Calculations on Sn5Po6 (C2/m) with r²SCAN+rVV10 yield a unit cell volume of 752.4 Å³, a number of formula units Z of 2 and a volume per atom of 34.20 Å³.

Calculations on In2TaBr6 (P-1) with r²SCAN+rVV10 yield a unit cell volume (9 atoms) of 279.1 Å³.

With PET-OMat-S (machine-learned potential), we obtain for Mg2PtPb (P63/mmc) a unit cell volume (8 atoms) of 168.1 Å³ and a volume per atom of 21.01 Å³.

Calculations on Mg8Hg4Ti8O11 (R-3m) with r²SCAN yield a unit cell volume (hexagonal axes, Z = 3) of 1151 Å³ and a volume per atom of 12.38 Å³.

With PET-OMat-S (machine-learned potential), we obtain for SrGaAlTe4 (P4/nbm) a unit cell volume of 478.4 Å³ and a number of formula units Z of 2.

With r²SCAN, we obtain for Pd2CuSb (Immm) a unit cell volume of 125.8 Å³ and a number of atoms in the cell of 8.

Calculations on Zr2PtNiGe2 (R3m) with LDA yield a unit cell volume (hexagonal axes, Z = 3) of 315.7 Å³ and a volume per atom of 17.54 Å³.

With r²SCAN, we obtain for CsSrBr3 (R-3) a unit cell volume (hexagonal axes, Z = 6) of 1354 Å³ and a volume per atom of 45.13 Å³.

Calculations on InOF (Fddd) with r²SCAN+rVV10 yield a unit cell volume of 600.5 Å³ and a number of atoms in the cell of 48.

Calculations on PbGeSi6C6Sn2 (Pm) with GGA-PBE yield a unit cell volume (Z = 1) of 258.2 Å³.

Calculations on NaCuI6 (P-1) with GGA-PBEsol yield a unit cell volume of 311.8 Å³ and a number of formula units Z of 1.

With PET-OMat-S (machine-learned potential), we obtain for TaTiRu2 (P4/mmm) a unit cell volume of 61.06 Å³, a number of formula units Z of 1 and a volume per atom of 15.26 Å³.

Calculations on Mn5FeGeGa (Amm2) with SevenNet-0 (machine-learned potential) yield a unit cell volume (Z = 2) of 191.0 Å³.

With PET-OMAD-S (machine-learned potential), we obtain for YNi2Si2 (I4/mmm) a unit cell volume of 145.7 Å³, a number of atoms in the cell of 10 and a volume per atom of 14.57 Å³.

Calculations on Mg4RhNi (P4/mmm) with GGA-PBEsol yield a unit cell volume of 99.67 Å³ and a number of formula units Z of 1.

Calculations on SnCd2HgSe4 (I-4) with r²SCAN yield a unit cell volume of 500.7 Å³ and a number of formula units Z of 2.

With PET-MAD-S 1.6+D3(BJ) (machine-learned potential), we obtain for Li2Y2I5Br3 (Cm) a unit cell volume of 814.5 Å³ and a number of formula units Z of 2.

With GGA-PBE, we obtain for ScAlN2 (Pmmn) a unit cell volume of 80.51 Å³ and a number of formula units Z of 2.

With GGA-PBEsol, we obtain for double perovskite Ba2ScSbO6 a unit cell volume of 548.3 Å³ and a number of atoms in the cell of 40.

Calculations on SrLuO4 (Cm) with MACE-MPA-0 (machine-learned potential) yield a unit cell volume (12 atoms) of 175.9 Å³.

Calculations on hexagonal TiB2 with GGA-PBEsol yield a unit cell volume (Z = 1) of 25.12 Å³ and a volume per atom of 8.373 Å³.

Calculations on AlBN2 (P-6m2) with rev-vdW-DF2 yield a unit cell volume (Z = 1) of 44.77 Å³.

With revPBE, we obtain for NiAs-type PtSn (P63/mmc) a unit cell volume of 84.45 Å³ and a number of formula units Z of 2.

With r²SCAN+U, we obtain for TaNbVO6 (P-31c) a unit cell volume of 201.1 Å³ and a number of formula units Z of 2.

Calculations on Sr2Cu2CoO2Se2 (I4/mmm) with SevenNet-0 (machine-learned potential) yield a unit cell volume of 308.6 Å³ and a number of atoms in the cell of 18.

Calculations on BaCaSn2O6 (Fm-3m) with WC yield a unit cell volume of 553.8 Å³ and a number of atoms in the cell of 40.

With GFN1-xTB (tight binding), we obtain for Ga3AlPAs3 (Pm) a unit cell volume of 184.3 Å³ and a number of atoms in the cell of 8.

With SevenNet-l3i5 (machine-learned potential), we obtain for In4Al2AsPSb4 (C2) a unit cell volume (Z = 2) of 750.5 Å³.

With r²SCAN+rVV10, we obtain for Ti3V2C5 (C2/m) a unit cell volume of 191.0 Å³ and a number of atoms in the cell of 20.

Calculations on CeNiSi2 (Cmcm) with r²SCAN yield a unit cell volume of 270.7 Å³ and a number of atoms in the cell of 16.

With GGA-PBEsol, we obtain for YV3B2 (P6/mmm) a unit cell volume (Z = 1) of 78.00 Å³.

Calculations on AcCuPb (P63/mmc) with r²SCAN yield a unit cell volume (6 atoms) of 169.3 Å³.